Within PBEsol, Co6MgScTi4 [#139] is found to have a unit cell volume of 315.5 Å³ and a number of formula units Z of 2.
AgCuSb [F-43m] was studied in PBEsol, where its conventional cell volume (Z = 4) equals 227.2 Å³.
Within MACE-MPA-0 (machine-learned potential), Ca2OS3Sn [#26] is found to have a unit cell volume (14 atoms) of 296.7 Å³.
Within r2SCAN, Na2CaOsH6 [R-3] is found to have a cell volume (hexagonal axes, 30 atoms) of 324.9 Å³ and a volume per atom of 10.83 Å³.
Ni2Pt6Ta [#12] was studied in r2SCAN, where its volume of the unit cell (18 atoms) equals 260.1 Å³.
LaCu4In [Cmmm] was studied in PBEsol, where its unit-cell volume (Z = 2) equals 203.3 Å³ and its volume per atom equals 16.94 Å³.
L12 GeNi3 was studied in PBEsol, where its unit-cell volume (Z = 1) equals 43.84 Å³.
Within PBEsol, zinc silicon diphosphide [#33] is found to have a unit-cell volume of 299.5 Å³ and a number of atoms in the cell of 16.
Li8O6Pt [#148] was studied in PBEsol, where its cell volume (hexagonal axes) equals 377.8 Å³ and its number of atoms in the cell equals 45.
Within r2SCAN, Nb2Zr [#187] is found to have a cell volume (Z = 1) of 58.77 Å³.
Within PBE, Al2As5Ga3 [#44] is found to have a unit cell volume of 476.6 Å³ and a number of formula units Z of 2.
CdSbS2Cl [C2/m] was studied in HSE06, where its volume of the conventional unit cell equals 493.5 Å³ and its number of formula units Z equals 4.
B6Sc2Zn [#55] was studied in r2SCAN, where its conventional cell volume equals 345.6 Å³, its number of formula units Z equals 4 and its volume per atom equals 9.600 Å³.
Pb2S6ScTa [#12] was studied in PBE, where its unit cell volume (20 atoms) equals 463.1 Å³.
copper(II) sulphide [#225] was studied in PET-MAD-S 1.6 (machine-learned potential), where its volume of the conventional unit cell equals 114.7 Å³, its number of atoms in the cell equals 8 and its volume per atom equals 14.34 Å³.
Within rVV10, VS2 [Cmcm] is found to have a volume of the unit cell of 211.6 Å³, a number of atoms in the cell of 12 and a volume per atom of 17.63 Å³.
TiPtS3Te [Cm] was studied in rVV10, where its unit cell volume (12 atoms) equals 257.7 Å³ and its volume per atom equals 21.47 Å³.
GaPbRh2Y [#129] was studied in PBEsol, where its unit cell volume equals 195.8 Å³, its number of formula units Z equals 2 and its volume per atom equals 19.58 Å³.
Within PET-OMAD-S (machine-learned potential), Ir3Ti [#166] is found to have a cell volume V (hexagonal axes) of 168.7 Å³ and a number of formula units Z of 3.
AsScSeTe2 [#166] was studied in rVV10, where its volume of the conventional unit cell (hexagonal axes, Z = 6) equals 848.3 Å³ and its volume per atom equals 28.28 Å³.
CeZr2O6 [P42/nmc] was studied in r2SCAN, where its unit cell volume (Z = 2) equals 214.9 Å³.
Within PBEsol, sulvanite-type copper tantalum sulfide [#215] is found to have a conventional cell volume (Z = 1) of 161.7 Å³.
Within PET-OMat-S (machine-learned potential), BaLa2Zr [#187] is found to have a unit cell volume (4 atoms) of 145.2 Å³.
Within HSE06+D3, In2TeO6 [P321] is found to have a unit cell volume (27 atoms) of 325.9 Å³.
caesium hexafluorohafnate [#164] was studied in PET-MAD-S 1.6 (machine-learned potential), where its unit-cell volume equals 174.1 Å³, its number of formula units Z equals 1 and its volume per atom equals 19.34 Å³.
Within r2SCAN, L12 Fe3Ga [Pm-3m] is found to have a unit cell volume (4 atoms) of 48.28 Å³.
FeGd3O6 [#36] was studied in r2SCAN+U, where its unit cell volume equals 556.4 Å³, its number of formula units Z equals 4 and its volume per atom equals 13.91 Å³.
AgCa4Li3 [#229] was studied in PBE, where its conventional cell volume equals 466.4 Å³ and its number of atoms in the cell equals 16.
Within PBEsol, silver indium ditelluride [#5] is found to have a unit cell volume of 264.1 Å³ and a number of atoms in the cell of 8.
B2 cobalt monoaluminide was studied in PBE, where its cell volume V (2 atoms) equals 23.17 Å³ and its volume per atom equals 11.59 Å³.
Y7Co2Bi2 [Imm2] was studied in r2SCAN, where its volume of the unit cell equals 607.0 Å³ and its number of atoms in the cell equals 22.
ClMg2P [#187] was studied in LDA, where its unit cell volume equals 90.18 Å³ and its number of formula units Z equals 1.